First-principles data

compound  symmetry  case  method  maximum S²σ/τ at 300 K [×10¹⁰ W/(m K² s)]  maximum S²σ/τ at 600 K [×10¹⁰ W/(m K² s)]  maximum S²σ/τ at 900 K [×10¹⁰ W/(m K² s)]
YTaO4  P21/c  holes  HSE06+SOC  9.0  21  31
Ba2ScO3F  No. 107  holes in the valence band  HSE06+SOC  9.0  23  34
In2TeSe2  No. 109  holes in the valence band  HSE06+SOC  3.7  8.4  12
BiInF6  No. 148  holes in the valence band  HSE06+SOC  23  39  47